[r²SCAN+rVV10] Ge9 Sn1 (space group P2/c): unit cell volume = 474.0 Å³, number of atoms in the cell = 20
[DFT-r2SCAN] Al1 B8 Nb3 (space group P6/mmm): conventional cell volume (12 atoms) = 109.1 Å³
[DFT-PBE] Ge1 Si7 (space group R3): cell volume (hexagonal axes) = 451.5 Å³, number of formula units Z = 3
[DFT-PBE] Pb1 S2 Sb1 (space group P6_3/mmc): unit cell volume (Z = 2) = 229.1 Å³